Simulation summary

r2SCAN+rVV10 with HSE06 band edges gives a Te dopant on a Sb site in Sb2S3 (C2/m, #12) (4i site at (0.01, 0, 0.29), under the growth conditions most favorable for the defect) an E_form (EF at midgap) of 0.74 eV.
r2SCAN with HSE06 band edges gives a F dopant on an O site in SrLaGaO4 (I4mm, #107) (Wyckoff site 2a, (x, y, z) = (0, 0, 0.81), atomic chemical potentials minimizing the defect formation energy) (remark: further charges may be stable) an E_form (EF at midgap) of -0.18 eV.
r2SCAN+rVV10 with HSE06 band edges gives a Se dopant on a P site in orthorhombic SiP2 (Pbam, #55) (4h site at (0.04, 0.88, 0.5), under the most favorable growth conditions for the defect) an E_form (EF at midgap) of 0.86 eV.
r2SCAN+rVV10 with HSE06 band edges gives a H interstitial in AgCuZnSnTe4 (I-4, #82) (growth conditions most conducive to defect formation) an E_form (EF at midgap) of 1.64 eV.
r2SCAN with HSE06 band edges predicts that an Y-on-Zn antisite in Y2ZnS4 (Pnma, #62) (growth conditions most conducive to defect formation) has an E_form (EF at midgap) of 0.60 eV.
r2SCAN with HSE06 band edges predicts that a Li dopant on a Ca site in sarabauite (CaSb10O10S6) (growth conditions most conducive to defect formation) (remark: further charges may be stable; The perfect crystal gains by a distortion that a defect or a carrier set off in another calculation, so it is probably unstable at 0 K, and these numbers are for the undistorted form) has an E_form (EF at midgap) of 0.58 eV.
r2SCAN with HSE06 band edges gives a native As interstitial in AgAsTeO6 (P-31c, #163) (Δμ from equilibrium with the host's decomposition products) (remark: further charges may be stable) an E_form (EF at midgap) of 4.08 eV.
r2SCAN+rVV10 with HSE06 band edges predicts that a S-on-Sn antisite in ordered SnTe0.5S1.5 (C2/m, #12) (4i site at (0.25, 0, 0.5), under the growth conditions most favorable for the defect) (remark: further charges may be stable) has an E_form (EF at midgap) of 2.49 eV.
r2SCAN+rVV10 with HSE06 band edges gives Si on Al's site in Al2SbAs (P-4m2) (in the growth that favours it most) an E_form (EF at midgap) of 0.74 eV.
r2SCAN with HSE06 band edges predicts that Al on Mg's site in MgBeSe2 (I-42d) (in the growth that favours it most) (remark: further charges may be stable) has an E_form (EF at midgap) of -0.06 eV.
r2SCAN+rVV10 with HSE06 band edges gives an I-on-N antisite in α-TiNI (Pmmn, #59) (Δμ from equilibrium with the host's decomposition products) (remark: further charges may be stable) an E_form (EF at midgap) of 3.36 eV.
r2SCAN with HSE06 band edges predicts that an Al dopant on a Sn site in HfSnO4 (Cmmm, #65) (growth conditions most conducive to defect formation) has an E_form (EF at midgap) of 1.13 eV.
r2SCAN with HSE06 band edges predicts that Hf on La's site in LaRhO3 (Pnma) (in the growth that favours it most) (remark: further charges may be stable) has an E_form (EF at midgap) of 1.02 eV.
r2SCAN with HSE06 band edges gives an O vacancy in Ba2SrWO6 (R-3, #148) (growth conditions most conducive to defect formation) (remark: further charges may be stable) an E_form (EF at midgap) of -1.68 eV.
r2SCAN with HSE06 band edges gives Li vacancy in Li2CaGeO4 (I-42m) (in the growth that favours it most) (remark: further charges may be stable) an E_form (EF at midgap) of 0.40 eV.
r2SCAN with HSE06 band edges gives a N dopant on an O site in MgSb2O4 (P4_2/mbc, #135) (Wyckoff site 8g, x = 0.18, y = 0.68, z = 0.25, growth conditions minimizing the defect's E_form) an E_form (EF at midgap) of 2.53 eV.